Calculated properties

Sc6Ru5Ir (space group Immm) by r²SCAN -> imaginary dielectric function ε2 (interband only) at 3 eV 12, imaginary dielectric function ε2 (interband only) at 5 eV 13